Simulation summary

lead tin mercury telluride (PbSn$_{2}$HgTe$_{4}$) (No. 65) was studied in DFT (PBEsol), where its unit-cell volume (16 atoms) equals 488.8 Å³ and its volume per atom equals 30.55 Å³.
tin germanide (SnGe) (No. 3) was studied in PET-MAD-S 1.6 (machine-learned potential), where its unit-cell volume equals 187.0 Å³, its number of atoms in the cell equals 8 and its volume per atom equals 23.37 Å³.
Within PET-OMat-S (machine-learned potential), Ta2NbV3Mn6 (Cmmm) is found to have a unit-cell volume of 316.4 Å³ and a number of atoms in the cell of 24.
the Mo-Ru compound Mo$_{2}$Ru (No. 139) was studied in DFT (PBEsol), where its unit-cell volume equals 89.20 Å³ and its number of atoms in the cell equals 6.
Within DFT (r2SCAN), titanium vanadium aluminum carbide (Ti$_{2}$V$_{2}$AlC$_{3}$) (No. 156) is found to have a unit-cell volume (Z = 1) of 88.64 Å³.
thulium bismuth telluride (TmBiTe$_{3}$) (No. 166) was studied in r²SCAN+U+rVV10, where its unit-cell volume (hexagonal axes, 30 atoms) equals 1030 Å³.
Within WC, In3GaP4 (R3m) is found to have a unit-cell volume (hexagonal axes) of 589.2 Å³, a number of atoms in the cell of 24 and a volume per atom of 24.55 Å³.
barium calcium thallium arsenide (Ba$_{2}$Ca$_{2}$TlAs) (No. 99) was studied in DFT (r2SCAN), where its unit-cell volume (6 atoms) equals 217.0 Å³.
Within r²SCAN+D3(BJ), AlB2-type scandium diboride is found to have a unit-cell volume (Z = 1) of 29.75 Å³ and a volume per atom of 9.916 Å³.
copper beryllium aluminum oxide (CuBe$_{3}$AlO$_{5}$) (No. 166) was studied in DFT (r2SCAN), where its unit-cell volume (hexagonal axes, 60 atoms) equals 480.0 Å³.
Ti$_{2}$GeSi$_{3}$ (No. 5) was studied in PET-OMat-S (machine-learned potential), where its unit-cell volume equals 175.8 Å³ and its number of atoms in the cell equals 12.
tungsten molybdenum selenide (WMoSe$_{4}$) (No. 6) was studied in PBE+D3(BJ), where its unit-cell volume equals 243.1 Å³ and its number of formula units Z equals 2.